DFT results

When the Mg-Pt-Zn-Sn compound Mg5Pt20Zn13Sn2 (C2/m) (pair in the middle configuration) is calculated with r²SCAN, the closest separation of the Sn atom pair is 4.084 Å.